First-principles data

[LDA] LaCuGa (C2/m): DOS near EF (about ±0.2 eV) = 0.754 states/eV per atom
[r²SCAN] CuAu-ordered copper indium disulfide (P-4m2), (001) facet, terminated by half a layer of Cu over S, from the bulk band edges: surface EA = 4.61 eV; vs experiment: CuInS2 (chalcopyrite, I-42d): surface electron affinity 4.04 eV
[rVV10] 1T-vanadium(IV) selenide, under +1.5% shear between [1-100] and [11-20]: DOS near EF (about ±0.2 eV) = 0.538 states/eV per atom, Fermi velocity averaged over the Fermi surface = 2.796 10⁵ m/s, DOS spin polarization near EF = 7.91 %, maximum atom-resolved spin moment = 0.835 μB, strain energy Es = 0.630 meV per atom, shearing stress = 0.650 GPa
[HSE06] wurtzite gallium mononitride, complex formed by C substituting for N and S substituting for N: association energy (positive if bound) for C_N[0] + S_N[+] ⇌ (C_N-S_N)[+] = 0.20 eV, association energy (positive if bound) for C_N[-] + S_N[+] ⇌ (C_N-S_N)[0] = 0.48 eV
[r²SCAN] Al4 Y3 (Immm): interband part of Im ε(ω) at a photon energy of 3 eV = 12, interband part of Im ε(ω) at a photon energy of 5 eV = 7.7
[r²SCAN] As1 La1 Ni2 Sn1 (P4/nmm): L* = 74, a* = 2, yellowness (b*) = 4, chroma C* = 5
[r²SCAN+rVV10 with HSE06 band edges] Be1 K4 P2 (R-3m), Ba substituting for K, Wyckoff 6c, x = 0, y = 0, z = 0.21, in the chemical potential limit that most favors the defect (remark: further charges may be stable): energy of defect formation with the Fermi level at the gap centre = -0.11 eV
[r²SCAN+rVV10] Y4MgS2 (Cmcm): second-order elastic constant C11 = 113 GPa, second-order elastic constant C12 = 57.1 GPa, second-order elastic constant C13 = 34.3 GPa, second-order elastic constant C22 = 96.5 GPa, second-order elastic constant C23 = 45.7 GPa, second-order elastic constant C33 = 114 GPa
[HSE06 + SOC] stannite Cu2CdSiTe4 (I-42m), electrons: Seebeck coefficient at 900 K and a carrier concentration of 1e+18 cm⁻³ = -544 uV/K, Seebeck coefficient at 900 K and a carrier concentration of 1e+19 cm⁻³ = -350 uV/K, Seebeck coefficient at 900 K and a carrier concentration of 1e+20 cm⁻³ = -170 uV/K, Seebeck coefficient at 900 K and a carrier concentration of 1e+21 cm⁻³ = -64 uV/K
[r²SCAN] Hf3AuC (Cmcm): number of 5d electrons per hafnium atom in filled states = 3.0, occupied Hf 5d band center relative to the Fermi level = -2.49 eV, number of 5d electrons per gold atom in filled states = 9.4, occupied Au 5d band center relative to the Fermi level = -5.56 eV, number of 2p electrons per carbon atom in filled states = 3.4, occupied C 2p band center relative to the Fermi level = -3.44 eV
[r²SCAN, with independent particles] Al1 Cu1 Y1 (P-62m): imaginary refractive index k of the film at 365 nm = 2.60, n (film, λ = 365 nm) = 2.13
[HSE06] alpha-Al2O3 (R-3c), C on O's site next to C on O's site (remark: C_O–C_O(+6) may not be converged; C_O–C_O(+4) may not be converged; the host may rearrange around C_O–C_O(+4); a level of C_O–C_O may be missing): ε(4+/6+) − Ev = 0.80 eV, Ec − ε(4+/6+) = 7.30 eV